orthorhombic Sc$_2$Pd$_7$Au$_3$ (space group Fmmm)
functional: r2SCAN
permittivity at 633 nm (ε1): -0.02
permittivity at 633 nm (ε2): 22

Tm2Os3Ga10 (space group P4/mbm)
functional: r2SCAN
permittivity at 633 nm (ε1): 14
permittivity at 633 nm (ε2): 16

rhombohedral Y$_2$InP (space group R$\bar{3}$m)
functional: r2SCAN+rVV10
permittivity at 633 nm (ε1): 6.3
permittivity at 633 nm (ε2): 12

PtAgAu4 (space group Cmc21)
functional: r2SCAN
permittivity at 633 nm (ε1): -9.9
permittivity at 633 nm (ε2): 14

tetragonal Ca$_2$TiPt$_4$Si$_3$ (space group P$\bar{4}$m2)
functional: r2SCAN
permittivity at 633 nm (ε1): 1.9
permittivity at 633 nm (ε2): 17

tetragonal YPd$_{14}$In (space group P4/mmm)
functional: r2SCAN
permittivity at 633 nm (ε1): -10
permittivity at 633 nm (ε2): 18

trigonal Mg$_6$Ir$_2$Pd (space group P$\bar{3}$m1)
functional: r2SCAN
permittivity at 633 nm (ε1): -8.5
permittivity at 633 nm (ε2): 16

tetragonal Y$_2$TiIr$_4$Ga$_3$ (space group P$\bar{4}$m2)
functional: r2SCAN
permittivity at 633 nm (ε1): 5.3
permittivity at 633 nm (ε2): 17

monoclinic Pd$_2$PtTe$_4$ (space group C2/m)
functional: r2SCAN
permittivity at 633 nm (ε1): -12
permittivity at 633 nm (ε2): 15

rhombohedral ScHfPSe (space group R3m)
functional: r2SCAN
permittivity at 633 nm (ε1): 0.34
permittivity at 633 nm (ε2): 10

orthorhombic ordered Hf$_{0.75}$Ti$_{0.25}$ (space group Pmm2)
functional: r2SCAN
permittivity at 633 nm (ε1): 3.1
permittivity at 633 nm (ε2): 30

orthorhombic Hf$_2$IrSi$_2$ (space group Immm)
functional: r2SCAN
permittivity at 633 nm (ε1): 0.41
permittivity at 633 nm (ε2): 16